Calculations on ZrIBr in P21/m with r²SCAN+rVV10 yield a volume per atom of 29.1 Å^3/atom.
Calculations on K2MoF6 in I4/mmm with r2SCAN yield a mass density of 3.28 g/cm3 and a cohesive energy of the solid of 4.32 eV atom⁻¹.
With r2SCAN, we obtain for Ru₃Ag in #123 a DOS within ~0.2 eV of EF of 1.240 states/eV per atom, an average electron speed at the Fermi level of 3.789 10⁵ m/s, a G_VRH of 106.6 GPa, a Young's modulus E in the Hill approximation of 277.1 GPa, a second-order elastic constant C11 of 428.7 GPa and a second-order elastic constant C12 of 122.4 GPa.
With a switching path (energies and Berry phases in r²SCAN), we obtain for LiSbSiO₅ in #9 an intrinsic ferroelectric switching field Esw of 2.6 MV/cm.
With r²SCAN+rVV10, we obtain for MgNiO2 in P4/mmm a formation energy of -2.14 eV atom⁻¹.
With PBEsol, we obtain for TiRhCoAl in #99 (remark: without LO-TO splitting) a top zone-centre optical mode of 399 1/cm.
With r2SCAN, we obtain for YC₄ in #63 a volume per atom of 11.9 Å^3/atom.
With r2SCAN, we obtain for a two-dimensional crystal of InS (+1.6% in-plane uniaxial strain perpendicular to the shortest lattice vector) a calculated minimum vertical band gap of 2.176 eV.
Calculations on ordered Mg₀.₅Zn₀.₅Se₀.₅S₀.₅ in #156 with HSE06 yield a calculated lowest direct bandgap of 3.09 eV.
With PBE, we obtain for MgZr(BO₃)₂ in #148 a net spin moment of 0.00 Bohr magnetons per atom.
Calculations on NbTiMo₂ in #225 with PET-OMAD-S (machine-learned potential) yield a G_VRH of 35.23 GPa, a Young's modulus E in the Hill approximation of 99.20 GPa, a second-order elastic constant C11 of 260.6 GPa, a second-order elastic constant C12 of 139.1 GPa, a second-order elastic constant C44 of 24.05 GPa and a Poisson's ratio from the Hill-averaged bulk and shear moduli of 0.408.
With PBEsol, we obtain for Ba₃In₂Ge₂ in #71 a minimum eigenvalue of the electron-phonon resistivity tensor ρe-ph at 300 K of 69.73 uOhm cm, a resistivity anisotropy ρ_max/ρ_min of 18.11, a ρph(77 K) from Ziman's resistivity formula of 33.21 uOhm cm, a phonon-limited temperature coefficient of resistivity α (300 K) of 0.34 % per K, a Drude relaxation time at 300 K of 7.5 fs and a PBEsol plasma energy of 2.13 eV.